DFT results

formula	symmetry	method	electron-phonon resistivity at 300 K [μΩ cm]
NbTa2C3	I4/mmm, No. 139	DFT (PBEsol)	17.1